Calculations on RhCaTe (P6$_{3}$/mmc, No. 194) with DFT-PBE yield a unit cell volume of 145.6 Å³ and a number of formula units Z of 2.
Calculations on CdS6I2 (C2/m) with r2SCAN+rVV10 yield a unit cell volume of 500.8 Å³ and a number of atoms in the cell of 18.
Calculations on V$_{3}$AlSr$_{6}$Ba$_{2}$O$_{16}$ (P$\bar{1}$, No. 2) with r2SCAN+U yield a unit-cell volume of 756.0 Å³ and a number of atoms in the cell of 56.
With DFT-r2SCAN, we obtain for SrAuSnF7 (Pma2) a cell volume V of 906.6 Å³ and a number of atoms in the cell of 60.
With DFT-r2SCAN, we obtain for RuTcTi$_{2}$ (Fm$\bar{3}$m, No. 225) a unit-cell volume (16 atoms) of 233.0 Å³.
Calculations on Ga$_{2}$In$_{3}$P$_{4}$As (R3m, No. 160) with DFT-PBE yield a conventional cell volume (hexagonal axes, 30 atoms) of 744.1 Å³.
Calculations on CrUO$_{4}$ (chromium uranate) (Pbcn, No. 60) with r2SCAN+U yield a volume of the unit cell of 294.0 Å³ and a number of atoms in the cell of 24.
With PET-OMat-S (machine-learned potential), we obtain for IrPt$_{3}$Si$_{2}$ (Cm, No. 8) a unit-cell volume (Z = 2) of 185.5 Å³ and a volume per atom of 15.46 Å³.
Calculations on VCdInBr$_{6}$ (P312, No. 149) with SevenNet-l3i5 (machine-learned potential) yield a unit cell volume (Z = 1) of 295.7 Å³.
Calculations on K$_{2}$H$_{2}$Se (C2/c, No. 15) with MACE-MPA-0 (machine-learned potential) yield a unit-cell volume of 496.8 Å³ and a number of formula units Z of 4.
Calculations on CuP$_{4}$S$_{3}$Br (Cmce, No. 64) with r2SCAN+rVV10 yield a unit cell volume (72 atoms) of 1670 Å³.
With DFT-r2SCAN, we obtain for AuY$_{2}$Si$_{3}$ (Fmmm, No. 69) a cell volume V of 951.4 Å³, a number of atoms in the cell of 48 and a volume per atom of 19.82 Å³.
Calculations on CoRu$_{3}$WTi$_{3}$ (P4mm, No. 99) with DFT-PBEsol yield a cell volume V (Z = 1) of 111.0 Å³ and a volume per atom of 13.87 Å³.
Calculations on MgAcGeI (R$\bar{3}$m, No. 166) with r2SCAN+rVV10 yield a volume of the conventional unit cell (hexagonal axes, Z = 6) of 805.2 Å³ and a volume per atom of 33.55 Å³.
With PBE+U, we obtain for MnSr$_{2}$S$_{3}$O$_{9}$ (P$\bar{1}$, No. 2) a conventional cell volume (Z = 2) of 468.6 Å³.
Calculations on SrSbVO$_{5}$ (P$\bar{1}$, No. 2) with DFT-PBEsol yield a unit cell volume of 246.4 Å³, a number of formula units Z of 2 and a volume per atom of 15.40 Å³.
Calculations on Fe$_{4}$PuP$_{12}$ (Im$\bar{3}$, No. 204) with DFT-r2SCAN yield a cell volume (Z = 2) of 465.5 Å³.
With DFT-PBEsol, we obtain for Sn$_{5}$STe$_{4}$ (C2/m, No. 12) a cell volume of 588.5 Å³ and a number of formula units Z of 2.
With PET-OMat-S (machine-learned potential), we obtain for Sc$_{2}$Se$_{3}$ (scandium(III) selenide) (Pnma, No. 62) a conventional cell volume of 428.8 Å³ and a number of atoms in the cell of 20.
Calculations on ordered MgS$_{0.5}$Se$_{0.5}$ (P4/mmm, No. 123) with DFT-PBEsol yield a conventional cell volume (4 atoms) of 75.23 Å³.
Calculations on Cu$_{2}$Ni$_{3}$Y (P6/mmm, No. 191) with DFT (LDA) yield a volume of the unit cell of 78.15 Å³, a number of atoms in the cell of 6 and a volume per atom of 13.03 Å³.
Calculations on Cu3TaTe4 (P-43m) with DFT-HSE06 yield a conventional cell volume of 218.8 Å³ and a number of atoms in the cell of 8.
Calculations on Ga$_{3}$Cr (I4/mmm, No. 139) with PET-OMat-S (machine-learned potential) (remark: not the ground state) yield a conventional cell volume (Z = 4) of 245.9 Å³.
Calculations on AgAu (P$\bar{6}$m2, No. 187) with EAM (force field) yield a volume of the unit cell (2 atoms) of 33.69 Å³.